crystal & symmetry & functional & remark & E$_{onset}$ (direct absorption, α = 1/μm) [eV] & theoretical absorption onset relative to the band gap [eV] & E$_{onset}$ (direct absorption, α = 10/μm) [eV] & direct optical absorption coefficient α at λ = 589 nm [per μm] & theoretical maximum power conversion efficiency of a 0.5 μm thick solar cell from direct absorption [%] \\
\hline
Tl5ICl4 & C2/m & r2SCAN+rVV10 shifted to the HSE06 gap & - & 2.94 & 0.06 & 3.77 & 0.00 & 5.1 \\
C8H20Ga2O2 & P-1 & r2SCAN+rVV10 shifted to the HSE06 gap & - & 6.03 & 0.14 & 6.63 & 0.00 & 0.0 \\
Ca$_2$TiSnSi$_2$O$_{10}$ & No. 2 & r2SCAN shifted to the HSE06 gap & - & 5.23 & 0.19 & 5.49 & 0.00 & 0.0 \\
cadmium hydrazinium sulfate & No. 2 & r2SCAN+rVV10 shifted to the HSE06 gap & - & 7.03 & 0.63 & 8.53 & 0.00 & 0.0 \\
Sc$_3$O$_2$F$_5$ & No. 62 & r2SCAN shifted to the HSE06 gap & - & 6.86 & 0.07 & 7.17 & 0.00 & 0.0 \\
RbTa(PO4)2 & C2/m & r2SCAN shifted to the HSE06 gap & - & 5.26 & 0.18 & 5.46 & 0.00 & 0.0 \\
Li$_6$OF$_4$ & No. 63 & r2SCAN shifted to the HSE06 gap & - & 7.46 & 1.19 & 7.66 & 0.00 & 0.0 \\
Na$_3$CeBr$_6$ & No. 146 & r2SCAN+U shifted to the HSE06 gap & - & 6.28 & 1.43 & 6.43 & 0.00 & 0.0 \\
Zn$_2$ScSbO$_6$ & No. 146 & r2SCAN shifted to the HSE06 gap & - & 5.03 & 0.51 & 5.60 & 0.00 & 0.0 \\
LiTaO$_2$F$_2$ & No. 14 & r2SCAN shifted to the HSE06 gap & - & 5.88 & 0.08 & 5.97 & 0.00 & 0.0 \\
RbKNaCl$_3$ & No. 11 & r2SCAN+rVV10 shifted to the HSE06 gap & - & 6.23 & 0.21 & 7.03 & 0.00 & 0.0 \\
ludlamite Fe$_3$(PO$_4$)$_2$·4H$_2$O & - & r2SCAN+U shifted to the HSE06 gap & - & 4.33 & 0.18 & 6.52 & 0.00 & 0.0 \\
C$_2$H$_{10}$Ga$_2$Ge$_4$N$_2$O$_{12}$ & No. 2 & r2SCAN+rVV10 shifted to the HSE06 gap & - & 5.79 & 0.12 & 6.31 & 0.00 & 0.0 \\
sodium tellurite & No. 14 & r2SCAN shifted to the HSE06 gap & - & 4.49 & 0.07 & 4.76 & 0.00 & 0.0 \\
hexagonal rubidium manganese trichloride & No. 194 & r2SCAN+U+rVV10 shifted to the HSE06 gap & - & 5.53 & 0.02 & 5.68 & 0.00 & 0.0 \\
Y$_3$GaO$_6$ & No. 36 & r2SCAN shifted to the HSE06 gap & - & 5.70 & 0.25 & 6.30 & 0.00 & 0.0 \\
(C$_4$H$_8$N$_{10}$)Cl$_2$·2H$_2$O & No. 2 & r2SCAN+rVV10 shifted to the HSE06 gap & - & 3.44 & 0.07 & 3.44 & 0.00 & 1.5 \\
C$_{15}$H$_{14}$BrMnN$_2$O$_3$S & No. 2 & r2SCAN+rVV10 shifted to the HSE06 gap & - & 3.69 & 0.04 & 3.95 & 0.00 & 0.6 \\
RaAtF & No. 129 & r2SCAN+rVV10 shifted to the HSE06 gap & - & 4.19 & 0.04 & 5.14 & 0.00 & 0.0 \\
Rb2NiNp3O12 & R-3m & r2SCAN shifted to the HSE06 gap & - & 2.77 & 0.02 & 4.05 & 0.00 & 3.4 \\
KTbHgBr$_6$ & No. 163 & r2SCAN+rVV10 shifted to the HSE06 gap & 4f levels left out & 3.51 & 0.05 & 4.06 & 0.00 & 1.2 \\
palladium pyrophosphate & No. 12 & r2SCAN shifted to the HSE06 gap & - & 3.06 & 0.29 & 3.44 & 0.00 & 4.2 \\
C$_{28}$H$_{22}$Cl$_2$CuN$_6$O$_2$S$_2$ & No. 2 & r2SCAN+rVV10 shifted to the HSE06 gap & - & 3.51 & 0.19 & 4.39 & 0.00 & 1.1 \\
Rb$_2$TlScF$_6$ & No. 148 & r2SCAN shifted to the HSE06 gap & - & 6.24 & 0.02 & 6.46 & 0.00 & 0.0 \\